Computed values

* AlN (space group Fm-3m): HSE06+D3 magnetic moment 0.00 μ_B/atom
* C14H10CoN8O2 (space group C2/m): r2SCAN+rVV10 magnetic moment 0.00 μ_B/atom
* Ag3InGeO5 (space group P-1): r²SCAN magnetic moment 0.00 μ_B/atom
* Fe2Si (space group P-3m1, no. 164), uniaxial [0001] strain of +1.6%: r²SCAN (remark: doubtful) magnetic moment 0.67 μ_B/atom
* NbTaMnO6 (space group P42nm, no. 102): r2SCAN+U magnetic moment 0.00 μ_B/atom
* CrBa2O3Cl (space group P4/nmm, no. 129): r2SCAN+U magnetic moment 0.00 μ_B/atom
* Ba4ZnAl3 (space group Pmm2): r²SCAN magnetic moment 0.16 μ_B/atom
* VHfRu2N4 (space group R3m, no. 160): GGA-PBEsol magnetic moment 0.12 μ_B/atom